Q: What does PBEsol give for a WPd2(013) slab (No. 71)?
A: The specific surface energy is 2.57 J/m2.

Task: estimate the r²SCAN+U+rVV10 result for KAg2CrCl6 (R3).
Answer: average K Bader charge 0.86 e, average Ag Bader charge 0.63 e, average Cr Bader charge 1.67 e and average Cl Bader charge -0.63 e

Task: estimate the r²SCAN+SOC result for electrons in ordered LaSe1.75S0.25 (No. 1) (remark: The undoped crystal's own electrons and holes change the coefficient by 10 μV/K or more up to 10¹⁹ per cm³ at 600 K and up to 10¹⁹ at 900 K, and the second set's often at heavier doping and lower temperature too. Those values, of which some even have their sign reversed, hang on the gap, and on giving electrons and holes the same relaxation time. r2SCAN usually makes a gap too narrow).
Answer: thermopower at 300 K for a doping level of 1e+18 cm⁻³ -382 uV/K, thermopower at 300 K for a doping level of 1e+19 cm⁻³ -195 uV/K and thermopower at 300 K for a doping level of 1e+20 cm⁻³ -60 uV/K

Task: estimate the r²SCAN with HSE06 band edges result for Nb vacancy in BaNb2O6 (Pbam).
Answer: charge-state transition level (+2/+3) under the CBM 3.27 eV